DFT results

tetragonal MnCrTiO₆ [P4₂nm, #102]
functional: r2SCAN+U
unit cell volume: 175.3 Å³
number of atoms in the cell: 18
volume per atom: 9.740 Å³

monoclinic Ti₂ZrSnS₈ [Cm, #8]
functional: HSE06+D3(BJ)
unit-cell volume (24 atoms): 482.1 Å³
volume per atom: 20.09 Å³

triclinic Fe₂TiO₅ [P1, #1]
functional: r2SCAN+U
unit cell volume: 366.7 Å³
number of atoms in the cell: 32

tetragonal YRu₂Ga₂C [P4/mmm, #123]
functional: DFT (PBEsol)
volume of the unit cell: 89.77 Å³
number of formula units Z: 1
volume per atom: 14.96 Å³